Simulation summary

We ran r²SCAN on orthorhombic intermetallic BaMgInAl₂ [Imm2, #44] and found that its interband ε_2 at 0.5 eV is 29, its interband ε_2 at 0.75 eV is 31, its interband ε_2 at 1 eV is 26, its interband ε_2 at 1.25 eV is 23, its interband ε_2 at 1.5 eV is 21 and its interband ε_2 at 2 eV is 26.